Computed values

Compound & Space group & Theory & Remark & Magnetic moment [μB per formula unit] \\
\hline
MnFePtNi9 & Amm2 & LDA & another spin order may be lower & 10.35 \\
Ca3Al2O6 & P1 & r²SCAN & - & 0.00 \\
lanthanum cobalt manganese oxide & P2$_{1}$/c, #14 & r2SCAN+U & - & 6.0 \\
AgAuGa$_{2}$Te$_{4}$ & Pc, #7 & r2SCAN+rVV10 & - & 0.00 \\
HgZrO$_{3}$ & Pnma, #62 & r²SCAN & - & 0.00 \\
Pb$_{3}$WO$_{6}$ & R3, #146 & vdW-DF-cx & - & 0.00 \\
VCrSe$_{2}$ & C2/m, #12 & PBE & - & 0.00 \\
CsZr$_{28}$Se$_{30}$ & Pmm2, #25 & r²SCAN & - & 0.00 \\
Sc$_{2}$SbTe & R$\bar{3}$m, #166 & r²SCAN & - & 0.00 \\
VMoMnGe & F$\bar{4}$3m, #216 & SCAN & not the ground state; doubtful & 1.99 \\
Ba$_{4}$TiSn$_{2}$RuO$_{12}$ & R$\bar{3}$m, #166 & r²SCAN & another spin order may be lower & 2.0 \\
Cr$_{4}$Mg$_{2}$CAs & P$\bar{3}$m1, #164 & HSE06 & another spin order may be lower & 15.24 \\
Li$_{3}$Sc$_{2}$Ir$_{3}$ & P4/mmm, #123 & r²SCAN & - & 0.00 \\
LiRh$_{3}$O$_{6}$ & C2/m, #12 & SCAN & the magnetic order is undecided & 0.00 \\
Y$_{3}$AgAl$_{3}$ & C2/m, #12 & r²SCAN & - & 0.59 \\
VWO4 & Pmc21 & PBEsol & another spin order may be lower & 1.86 \\